Computed values

Within r²SCAN, NaLi2WO3F3 in R3 is found to have a cell volume (hexagonal axes, 30 atoms) of 334.1 Å³ and a volume per atom of 11.14 Å³.
CaMgN2Rh2 in Fmmm was studied in AM05, where its volume of the unit cell (48 atoms) equals 680.8 Å³.